DFT results

We ran PET-OMat-S (machine-learned potential) on B5AlN4P2 in Cm and found that its unit-cell volume is 258.0 Å³ and its number of atoms in the cell is 24.

When AgCuAl2S4 in I-4 is calculated with r²SCAN, the unit-cell volume (Z = 2) is 315.9 Å³.

When Yb8Ge3Sb5 in I4/mmm is calculated with r²SCAN+rVV10, the unit cell volume is 1686 Å³ and the number of formula units Z is 4.

We ran r²SCAN on tetragonal perovskite SrSnO3 and found that its volume of the unit cell is 266.3 Å³, its number of atoms in the cell is 20 and its volume per atom is 13.32 Å³.

We ran LDA on Cd6ZnS7 in R3m and found that its unit cell volume (hexagonal axes, 42 atoms) is 989.2 Å³.

When Rb2SiAsP in Ima2 is calculated with r²SCAN, the unit cell volume (20 atoms) is 624.7 Å³ and the volume per atom is 31.23 Å³.

We ran MACE-MPA-0 (machine-learned potential) on InGaY2N4 in Pm and found that its unit cell volume is 129.9 Å³ and its number of atoms in the cell is 8.

We ran r²SCAN on Sr6NiZnSn in Immm and found that its volume of the conventional unit cell is 1296 Å³ and its number of formula units Z is 4.

When K2NiF4 in I4/mmm is calculated with GGA-PBEsol, the volume of the conventional unit cell is 207.6 Å³, the number of formula units Z is 2 and the volume per atom is 14.83 Å³.

When PbSiO4 in Cmmm is calculated with GGA-PBEsol, the conventional cell volume (Z = 2) is 129.8 Å³.

When MgAu4Sn in F-43m is calculated with LDA, the unit cell volume is 455.9 Å³ and the number of atoms in the cell is 24.

We ran MS1 on TiRuAl4 in Cmmm and found that its conventional cell volume (Z = 2) is 220.3 Å³ and its volume per atom is 18.36 Å³.

When Sc4ZrAu in P4/mmm is calculated with PET-OMat-S (machine-learned potential), the unit cell volume is 137.5 Å³, the number of atoms in the cell is 6 and the volume per atom is 22.92 Å³.

We ran rev-vdW-DF2 on BiCoO2S in Pmm2 and found that its volume of the unit cell (5 atoms) is 74.61 Å³ and its volume per atom is 14.92 Å³.

We ran optPBE-vdW on BeGeP2 in I-42d and found that its conventional cell volume is 287.3 Å³ and its number of formula units Z is 4.

When CrAl8 in I4/mmm is calculated with GGA-PBEsol, the unit cell volume is 278.1 Å³, the number of formula units Z is 2 and the volume per atom is 15.45 Å³.